PET-OMAD-S (machine-learned potential) predicts that Cs2LiAlCl6 in Fm-3m has a cell volume (Z = 4) of 991.0 Å³ and a volume per atom of 24.77 Å³.
MACE-MPA-0 (machine-learned potential) gives Mg2CdTi3Ru3Ir3 in Imm2 a unit cell volume (24 atoms) of 363.9 Å³ and a volume per atom of 15.16 Å³.
DFT-PBEsol predicts that BaCaFeH6 in F-43m has a cell volume V (36 atoms) of 411.4 Å³.
DFT-PBEsol predicts that K in Im-3m has a volume of the unit cell of 141.8 Å³ and a number of atoms in the cell of 2.
DFT (r2SCAN) gives BaNiIn6 in P4/mmm a volume of the conventional unit cell of 205.3 Å³ and a number of atoms in the cell of 8.
AM05 gives Ca2HfOS3 in Immm a cell volume V of 287.7 Å³ and a number of atoms in the cell of 14.
PET-OMat-S (machine-learned potential) gives FeSi-type OsSi a unit cell volume (8 atoms) of 110.2 Å³ and a volume per atom of 13.78 Å³.
DFT (r2SCAN) predicts that Hf2VAl3 in P63/mmc has a conventional cell volume (Z = 2) of 208.8 Å³.
DFT (r2SCAN) gives Ga7N3As3Sb in Imm2 a unit cell volume of 503.1 Å³ and a number of atoms in the cell of 28.
DFT-PBEsol gives SrPd2In in Pmmn a unit-cell volume (8 atoms) of 185.4 Å³.
DFT (r2SCAN) gives Pd2Pt5P2 in P-1 a cell volume (Z = 1) of 137.0 Å³.
r2SCAN+rVV10 predicts that BaAsS3 in P2_1/c has a volume of the conventional unit cell (20 atoms) of 510.6 Å³.
MACE-MPA-0 (machine-learned potential) predicts that Pb2HgZn3Te6 in P3m1 has a volume of the conventional unit cell (12 atoms) of 434.6 Å³.
DFT (r2SCAN) predicts that Hf4AlP in I422 has a unit cell volume of 225.2 Å³ and a number of formula units Z of 2.
hybrid DFT (HSE06) predicts that Ti3C2Si in P6_3/mmc has a volume of the unit cell (Z = 2) of 141.8 Å³.
DFT-PBEsol gives stannite Cu2CdSnSe4 in I-42m a conventional cell volume of 384.8 Å³ and a number of atoms in the cell of 16.
DFT (r2SCAN) predicts that CaGeN in P4/nmm has a cell volume (6 atoms) of 95.16 Å³.
DFT (r2SCAN) predicts that Ba2ZnNAs in P2_1/m has a volume of the unit cell of 261.6 Å³ and a number of atoms in the cell of 10.
DFT-PBE predicts that VCo2NiSi2 in Pmc2_1 has a unit cell volume (12 atoms) of 141.7 Å³ and a volume per atom of 11.81 Å³.
mBEEF predicts that Zn2GeSiSb2As2 in C2 has a unit cell volume of 400.2 Å³, a number of formula units Z of 2 and a volume per atom of 25.01 Å³.
DFT-PBE predicts that W2Al in I4/mmm has a volume of the conventional unit cell (6 atoms) of 94.80 Å³.
DFT (r2SCAN) gives Yb2AmNbO6 in Pc a unit cell volume of 266.8 Å³ and a number of formula units Z of 2.
PET-OMAD-S (machine-learned potential) predicts that Bi2Te3 in R-3c has a unit cell volume (hexagonal axes) of 1119 Å³ and a number of formula units Z of 6.
PET-OMat-S (machine-learned potential) predicts that CoAg6Al in P4/mmm (remark: not the ground state) has a conventional cell volume (8 atoms) of 133.8 Å³ and a volume per atom of 16.72 Å³.
PET-OMAD-S (machine-learned potential) gives SrCa2Zn2 in I4/mmm a unit-cell volume of 303.1 Å³ and a number of atoms in the cell of 10.
SevenNet-0 (machine-learned potential) predicts that SnSiO4 in Pnc2 (remark: doubtful: it relaxed to a cell whose proportions differ from the given one's by over 8%) has a cell volume of 128.0 Å³ and a number of formula units Z of 2.
r2SCAN+rVV10 gives SrSn2F6 in Cmcm a volume of the conventional unit cell of 629.6 Å³ and a number of formula units Z of 4.
DFT (r2SCAN) predicts that CuPtS2 in C2/m has a conventional cell volume of 284.0 Å³, a number of formula units Z of 4 and a volume per atom of 17.75 Å³.
DFT (r2SCAN) gives La3ThAs4 in Pm-3m a conventional cell volume of 231.2 Å³ and a number of formula units Z of 1.
DFT-PBEsol predicts that 1T-NiTe2 has a unit-cell volume of 65.31 Å³ and a number of formula units Z of 1.
MACE-MPA-0 (machine-learned potential) predicts that Nb2NiAl3 in R-3m has a volume of the unit cell (hexagonal axes) of 271.3 Å³ and a number of atoms in the cell of 18.
optB88-vdW gives Hf2C in P-3m1 a conventional cell volume of 49.12 Å³, a number of formula units Z of 1 and a volume per atom of 16.37 Å³.